First-principles data

Ba2ZnTeO6 [Fm-3m]; harmonic phonons in HSE06 (as a correction to r2SCAN's); one-dimensional root-mean-square displacement of barium at 298 K (HSE06): 0.076 Å; average vibrational frequency of Ba (HSE06): 113 cm-1